Calculated properties

Formula; Symmetry; Case; Functional; vt (polycrystal) [km s⁻¹]; θD from elastic constants [K]
Fe2Ni3Pd; P4/mmm; -; PBEsol; 3.098; 457.8
TlAuCdS2; #13; -; r²SCAN; 0.985; 111.7
Rb2Li2GeO4; C2/m; -; PBEsol; 2.970; 425.4
MgRuIn; #47; -; PBEsol; 2.723; 332.0
Sc2HfO5; #63; -; PBEsol; 3.466; 488.7
Ta2TiFe3Co3Si3; Imm2; -; PET-OMat-S (machine-learned potential); 3.557; 509.9
La3YCo4; #44; -; MACE-MPA-0 (machine-learned potential); 1.670; 200.5
ordered Cd0.2Mg0.4Zn0.4S0.4Te0.6; #8; -; PBEsol; 1.980; 220.7
Rh2In3Sn; Fmm2; -; PBEsol; 2.092; 260.1
Sn6PbGeSi4; #21; -; PET-OMat-S (machine-learned potential); 2.326; 247.0
Al4InP4Sb; I-4; -; PET-MAD-S 1.6 (machine-learned potential); 3.375; 392.3
Ti2Nb4Ni9; #8; -; PET-OMat-S (machine-learned potential); 2.427; 342.9
K2CdBr2Cl2; #12; -; vdW-DF2; 1.656; 173.0
TeSeO6; #148; periodic 1/1 multilayer; PBEsol; 4.376; 649.2
La2NiRhGe6; Amm2; -; MACE-MPA-0 (machine-learned potential); 2.446; 301.1
Sc3HfZr2P6; #12; -; MACE-MPA-0 (machine-learned potential); 3.975; 496.7
BaPbAl4O8; Pm; -; SevenNet-l3i5 (machine-learned potential); 2.887; 386.7
Sc4PSeS2; #74; Imma-type order, 62% pairs of dissimilar atoms; PET-OMat-S (machine-learned potential); 3.584; 446.0
Sr4AsBr5; #12; -; r²SCAN; 1.699; 169.1
L10 RhMn; P4/mmm; -; PBEsol; 3.626; 513.1
ZrFe4Al8; #139; external pressure of 5 GPa; r²SCAN; 4.617; 637.0
CrAl4; #87; ferromagnetic configuration; PBEsol; 2.770; 384.3
NbAgCoNi3; #160; -; MACE-MPA-0 (machine-learned potential); 3.091; 438.7
CGe3Si; #44; -; PBEsol; 3.562; 453.1
BaSr5SPo3Te2; #8; -; PBEsol; 1.922; 191.7
PdCu; #166; -; PET-OMAD-S (machine-learned potential); 2.417; 342.5
LaCo2Ga2B; #123; -; HSE06; 3.348; 443.9
Sc2InYN4; #12; -; PBEsol; 4.552; 651.0
Ag4Ge2S4TeSe; Cm; -; PET-OMat-S (machine-learned potential); 1.679; 192.5
Cs2RhClBr5; #107; -; r²SCAN; 1.082; 111.6
Nb2Ir3Ru3; #187; periodic 1/1 multilayer; PBEsol; 3.322; 452.2
Ca3PClIBr; #47; -; PBEsol+D3(BJ); 2.836; 308.9